First-principles data

Q: What does HSE06 hybrid DFT give for MgCoGe [P4/nmm] (-0.75% biaxial strain in the (001) plane)?
A: The volume per atom is 15.0 Å³/atom.